Computed values

With HSE06, we obtain for rhombohedral YLuPdZnO6 [No. 146] a volume of the unit cell (hexagonal axes) of 351.8 Å³ and a number of atoms in the cell of 30. With r2SCAN, we obtain for hexagonal Sr-Pd-Ga compound Sr2PdGa3 [No. 187] a volume of the unit cell of 151.6 Å³ and a number of atoms in the cell of 6. Calculations on BaBr2 [Amm2] with r2SCAN+rVV10 yield a volume of the unit cell of 1408 Å³ and a number of atoms in the cell of 42. Calculations on orthorhombic Ti2Ir2SiGe [No. 31] with r2SCAN yield a volume of the unit cell of 178.2 Å³ and a number of formula units Z of 2. Calculations on antiperovskite Y3InC with optB88-vdW yield a volume of the unit cell (5 atoms) of 117.9 Å³ and a volume per atom of 23.57 Å³. Calculations on tetragonal cesium magnesium nickel fluoride Cs2MgNiF6 [No. 123] with PBE+U yield a volume of the unit cell of 152.8 Å³ and a number of atoms in the cell of 10. Calculations on AgCNTe [Cm] with LDA yield a volume of the unit cell of 220.2 Å³ and a number of atoms in the cell of 8. With PBEsol, we obtain for rhombohedral calcium aluminum zirconium oxide CaAl2ZrO6 [No. 155] a volume of the unit cell (hexagonal axes, 30 atoms) of 293.8 Å³. With MACE-MPA-0 (machine-learned potential), we obtain for CrWN2 [R3m] (remark: not the ground state) a volume of the unit cell (hexagonal axes) of 110.5 Å³ and a number of atoms in the cell of 12. Calculations on monoclinic Pd4GeSi [No. 12] with PBE yield a volume of the unit cell of 197.6 Å³, a number of formula units Z of 2 and a volume per atom of 16.47 Å³. With r2SCAN, we obtain for tetragonal Ti-Ta-Re compound Ti2TaRe [No. 139] a volume of the unit cell (Z = 4) of 261.8 Å³ and a volume per atom of 16.36 Å³. Calculations on tetragonal Nb-Ni compound Nb8Ni [No. 139] with r2SCAN yield a volume of the unit cell of 309.8 Å³ and a number of formula units Z of 2. Calculations on orthorhombic lanthanum vanadium antimonide LaVSb3 [No. 57] with PBE yield a volume of the unit cell (20 atoms) of 519.4 Å³. Calculations on P2NHF4 [C2/c] with r2SCAN+D4 yield a volume of the unit cell of 470.1 Å³ and a number of atoms in the cell of 32. With LDA, we obtain for triclinic silver tin fluoride AgSnF6 [No. 2] a volume of the unit cell (8 atoms) of 106.9 Å³ and a volume per atom of 13.36 Å³. With PET-OMat-S (machine-learned potential), we obtain for TiCu [R-3m] a volume of the unit cell (hexagonal axes) of 86.27 Å³ and a number of formula units Z of 3. Calculations on tetragonal copper magnesium gallium sulfide CuMg2GaS4 [No. 82] with r2SCAN yield a volume of the unit cell of 329.3 Å³ and a number of atoms in the cell of 16. With r2SCAN, we obtain for anti-CdI2-type Ag2O a volume of the unit cell of 42.72 Å³ and a number of formula units Z of 1. With PET-OMAD-S+D3(BJ) (machine-learned potential), we obtain for Cu2GaAlTe4 [I-42m] a volume of the unit cell (16 atoms) of 416.0 Å³. With PBEsol, we obtain for L12 PtNi3 [Pm-3m] a volume of the unit cell of 46.63 Å³ and a number of formula units Z of 1. Calculations on tetragonal lanthanum tantalum oxide LaTaO4 [No. 141] with PBEsol yield a volume of the unit cell of 390.7 Å³ and a number of formula units Z of 4. Calculations on oP10-FeB4 with r2SCAN yield a volume of the unit cell (Z = 2) of 71.00 Å³. With PBE, we obtain for B2 CsH a volume of the unit cell (Z = 1) of 57.34 Å³. Calculations on orthorhombic GaB7N7P [No. 44] with LDA yield a volume of the unit cell (Z = 2) of 326.6 Å³.